Calculations on monoclinic Ga4SiO8 in C2/m with DFT-r2SCAN yield an electron density of states mass of 0.32 m_e, an effective density of conduction states at 300 K of 4.6e+18 per cm³, a distance to the next conduction band of 2.36 eV, a hole mass of 5.7 m_e, a hole density of states mass of 7.5 m_e and an effective density of valence states at 300 K of 5.2e+20 per cm³.

Calculations on monoclinic RuHfZnO6 in P2/c with DFT-r2SCAN yield a largest atomic moment of 1.20 μB, a magnetisation of 0.00 T, a size of the spin polarisation at Fermi level of 0.00 % and a lead of parallel spins over the best other order of -43 meV per magnetic atom.

With DFT-r2SCAN, we obtain for rhombohedral Ir3Sc2Si in R-3m a plasma frequency of 4.08 eV, a rms Fermi velocity of 4.25 ×10⁵ m/s, a resistivity times mean free path of 13.4 ×10⁻¹⁶ Ω m², a lowest plasma frequency of 3.44 eV, a highest plasma frequency of 5.12 eV and a resistivity times mean free path along best axis of 8.76 ×10⁻¹⁶ Ω m².

With r2SCAN+rVV10, we obtain for tetragonal UTl4Se5 in I4/m an energy above hull of 53 meV/atom, a cohesive energy of 3.61 eV/atom, a density of 8.20 g/cm³ and a formation energy with spin-orbit coupling of -0.686 eV/atom.

Calculations on rhombohedral SrNiSe2O8 in R-3 with r2SCAN+U yield a density of 4.72 g/cm³ and an energy above competing phases of 48 meV/atom.

Calculations on SrPd2Cu3 in P6/mmm with DFT-r2SCAN yield a reflectance (450 nm) of 46 %, a reflectance (550 nm) of 50 %, a reflectance (633 nm) of 56 % and a reflectance (650 nm) of 56 %.

With r2SCANh, we obtain for hexagonal Be7B2C3 in P63mc a computed least direct gap of 1.61 eV and a density of 2.41 g/cm³.

With r2SCAN+rVV10, we obtain for Tl2CuPaSe4 in P2/m a hole mass (along [10−1]) of 0.22 m_e, a hole mass (along b) of 0.44 m_e and a hole mass (at 13° from [101]) of 0.45 m_e.

Calculations on a (001)-oriented surface of orthorhombic GeAsSe in Pnna (terminated by 2 Se over 2 As, from the bulk band edges) with DFT-HSE06 yield a surface ionization energy of 6.05 eV.

Calculations on the cubic lithium(100)/tetragonal CoPt(001) interface with r2SCAN+rVV10 yield a work of separation of 3.27 J/m², a shortest distance across of 2.55 Å and a contact potential of -2.16 eV.

Calculations on tetragonal CuRh3Ca2Sb4 in P-4m2 with DFT-r2SCAN yield an electrons per atom (filled shells, Sb 5p) of 3.7 and a band centre from the Fermi level (filled shells, Sb 5p) of -3.69 eV.

With r2SCAN+rVV10, we obtain for triclinic C9H16O4 in P-1 an electrons per atom (filled shells, C 2p) of 2.8, a band centre from the valence band top (filled shells, C 2p) of -4.31 eV, an electrons per atom (filled shells, H 1s) of 0.7, a band centre from the valence band top (filled shells, H 1s) of -4.72 eV, an electrons per atom (filled shells, O 2p) of 4.7 and a band centre from the valence band top (filled shells, O 2p) of -3.62 eV.